DFT results

crystal; space group; functional; result
As1 Ba2; Fm-3m, cubic; PET-OMAD-S (machine-learned potential); unit cell volume (12 atoms) 463.9 Å³
rock-salt InN; Fm-3m; DFT-PBE; cell volume (Z = 4) 104.4 Å³